Calculated properties

- PbBaTeO6 (space group P312, No. 149): r2SCAN conventional cell volume (9 atoms) 149.7 Å³, volume per atom 16.64 Å³
- Pt8Ti (space group I4/mmm, No. 139): r2SCAN conventional cell volume (18 atoms) 272.7 Å³
- In4PSb3 (space group Pmm2, No. 25): PET-MAD-S 1.6 (machine-learned potential) conventional cell volume (8 atoms) 259.2 Å³
- Ba4SnSi2Ge9 (space group Cm): PBEsol conventional cell volume 758.7 Å³, number of atoms in the cell 32